Mn₂GeSe₄ (I4̄2m); r2SCAN+rVV10; F_vib including zero-point energy at 50 K 28 meV/atom; F_vib including zero-point energy at 100 K 23 meV/atom; F_vib including zero-point energy at 200 K 0.0 meV/atom; F_vib including zero-point energy at 298 K -34 meV/atom; F_vib including zero-point energy at 600 K -180 meV/atom; F_vib including zero-point energy at 1000 K -433 meV/atom
Ga₃Zn₉La (C2/m); DFT-r2SCAN; worst-axis ρ0λ 21.1 ×10⁻¹⁶ Ω m²
α-SrCN₂, (011) surface, N-terminated, with SrC beneath, from the bulk band edges; DFT-HSE06; surface ionization potential (IP) 5.3 eV
CrAg₂S₂F (P3̄m1); DFT-r2SCAN; NN Cr–S separation 2.43 angstrom; NN Ag–F separation 2.49 angstrom
TiZnBi₂O₆ (Amm2); DFT-r2SCAN; n-type DOS effective mass 0.79 mₑ; NC (300 K) 1.8e+19 cm^-3; energy separation between the two lowest conduction bands 1.02 eV; hole eff. mass 3.9 mₑ; mdh* 9.1 mₑ; hole effective density of states (Nv) at room temperature 6.9e+20 cm^-3
Al₂NiV₃C (Fd3̄m); DFT-r2SCAN (remark: metallic, and in good metals electrons carry most of the heat); bulk-to-shear modulus ratio 1.37; longitudinal wave velocity 8.44 km/s; transverse sound velocity 5.13 km/s; Debye velocity 5.67 km/s; θ_Debye 740 K; minimum phonon thermal conductivity 2.0 W/(m·K)
HfMgSc₄ (P4/mmm); DFT-r2SCAN; G-modulus 35.6 GPa; Young modulus 89.2 GPa; Poisson's ratio 0.25; crystallographic density Dx 4.42 g/cm³; incompressibility K 59.8 GPa; universal elastic anisotropy index 1.4
monoclinic ZrO₂ (P2₁/c), defect pair of zirconium-site strontium and zirconium-site yttrium (Sr(Zr)–Y(Zr)); DFT-HSE06; magnetic moment (q = -3) 0 μB
PdTlF₃ (Pm3̄m), neutral thallium on the palladium site (Tl(Pd)), 40 atoms per supercell; DFT-HSE06 (remark: doubtful: the cells may be in different spin or electronic states, so their differences needn't come from the stated change); electronic density of states near the Fermi level (within about 0.4 eV) 0.169 states/eV per atom
NbTaZr₂O₈F₂ (P2), (001)-plane biaxial strain: +0.75%; DFT-HSE06; a-axis lattice constant 6.245 angstrom; lattice constant b 4.153 angstrom; c 7.206 angstrom; crystallographic density Dx 5.529 g/cm³; average nearest-neighbor distance ⟨dNN⟩ 1.941 angstrom; shortest Zr–X distance (X in the first shell) 2.028 angstrom
cubic GaSb(100)/tetragonal BiOF(001) junction; r2SCAN+rVV10; work of separation 0.438 J m⁻²; closest atomic contact across the interface 2.06 angstrom; interfacial dipole 0.942 eV
NiAs2S4 (P21/c); r2SCAN+rVV10; computed Eg^dir 0.75 eV
Rb2FeO4 (Pnma); DFT-HSE06; computed Eg^dir 3.57 eV
PtSeS (P3m1), hole carriers; r2SCAN+SOC (remark: The undoped crystal's own electrons and holes change the coefficient by 10 μV/K or more up to 10¹⁸ per cm³ at 300 K, up to 10¹⁹ at 600 K and up to 10²⁰ at 900 K, and the second set's often at heavier doping and lower temperature too. Those values, of which some even have their sign reversed, hang on the gap, and on giving electrons and holes the same relaxation time. r2SCAN usually makes a gap too narrow. HSE06 gives these bands a gap of 0.58 eV); Seebeck coefficient α for a doping density of 1e+18/cm³ at room temperature 451 μV/K; Seebeck coefficient α for a doping density of 1e+19/cm³ at room temperature 316 μV/K; Seebeck coefficient α for a doping density of 1e+20/cm³ at room temperature 150 μV/K; Seebeck coefficient α for a doping density of 1e+21/cm³ at room temperature 43 μV/K
Fe₄Cu₃SmO₁₂ (Im3̄); DFT-HSE06 (remark: 4f levels left out); computed band gap Eg 2.1 eV
GaInMnTe₄ (I4̄); DFT-r2SCAN (remark: not the ground state); lowest optical phonon frequency at Γ (imaginary shown as negative) 52.34 cm⁻¹
MnAuSe4 (P2/m), spins up-up-down; HSE12s; total magnetic moment per atom 0.2 μB/atom
Zn₅Cd₂S₄Se₃ (R3m); Stillinger-Weber (force field); single-crystal elastic constant C44 31.69 GPa; isotropic Poisson ratio (VRH) 0.299; polycrystalline longitudinal sound velocity 4.963 km/s; isotropic aggregate VS 2.655 km/s; elastic-constant Debye temperature TD 313.1 K
hexagonal Li₃P, free carriers (electrons); r2SCAN+SOC; Seebeck coefficient α for a doping density of 1e+18/cm³ at 900 K -542 μV/K; Seebeck coefficient α for a doping density of 1e+19/cm³ at 900 K -352 μV/K; Seebeck coefficient α for a doping density of 1e+20/cm³ at 900 K -168 μV/K
1L ZrS₂/Nb(100) interface; r2SCAN+rVV10 (remark: the sheet didn't stay whole); work of separation without relaxation 3.082 J m⁻²; interlayer distance 1.732 angstrom; work function Φ of the contact 3.696 eV; change in vacuum level upon adsorption of the 2D material 1.527 eV
Ce2NCl3 (Ibam), (010) surface, ending in Cl over Ce; r2SCAN+U; mean tensile surface stress (τ11 + τ22)/2 0.6 N/m
TiSi4C5 (Imm2), neutral C vacancy (next to 2 Si and 2 Ti), 50-atom cell, from the pure elements; DFT-HSE06; E_form 2.1 eV
C₉H₉NO₂ (P1̄); r2SCAN+rVV10; NN H–N separation 1.03 angstrom; NN C–H separation 1.08 angstrom; NN C–O separation 1.24 angstrom; closest C–C contact distance 1.39 angstrom
Cu₂KCs₃As₂ (Pm); r2SCAN+rVV10; NN Cu–As separation 2.31 angstrom; NN K–As separation 3.50 angstrom; NN Cs–As separation 3.56 angstrom; NN Cs–Cu separation 3.57 angstrom; NN Cs–K separation 3.59 angstrom
MoSTe/GaGeTe van der Waals heterostructure; r2SCAN+rVV10 with HSE06 band edges; conduction band discontinuity ΔEc (positive if higher in MoSTe) 0.456 eV
CuAgCdSiS2Te2 (C2); DFT-PBEsol (remark: doubtful: the gap is so narrow that the bands may be inverted); electron effective mass m* 0.12 mₑ
Ga₂FeMgCa (P4/mmm); DFT-PBEsol (remark: not the ground state; doubtful); electronic density of states near the Fermi level (within about 0.2 eV) 0.511 states/eV per atom
a-HfO₂-MgO (molar ratio 86:14); r2SCAN+rVV10 (remark: a learned potential made the glass); dens. 8.912 g/cm³; Young modulus 142.015 GPa; average cation coordination number 6.148; mean nearest-neighbour bond distance 2.095 angstrom; ΔE_form -3.649 eV/atom
Zn₃Ta₄Y₂N₃ (C2/c); DFT-r2SCAN; NN Ta–N separation 2.12 angstrom; NN Y–N separation 2.41 angstrom; closest Zn–Zn contact distance 2.76 angstrom
HfZr3O8 (I-42m); DFT-r2SCAN; hole effective mass in the Fröhlich model 2.1 mₑ; electron Fröhlich mass 0.96 mₑ
SrLa2Si2 (P4/mbm); DFT-r2SCAN; imaginary part of the interband dielectric function at 0.5 eV 16; imaginary part of the interband dielectric function at 0.75 eV 15; imaginary part of the interband dielectric function at 1 eV 12; imaginary part of the interband dielectric function at 1.25 eV 24; imaginary part of the interband dielectric function at 1.5 eV 24; imaginary part of the interband dielectric function at 2 eV 18
a-Al₄₂.₈₆N₁₄.₂₉O₄₂.₈₆, aluminum-site lanthanum (La(Al)), average over sites; DFT-HSE06 (remark: this method missed its lab check in oxides; a learned potential made the glass; only 3 of 6 sites gave a value); vertical CTL (+1 → 0) vs. VBM 2.25 eV; energy separation from the vertical +1 → 0 level up to the conduction band edge 2.35 eV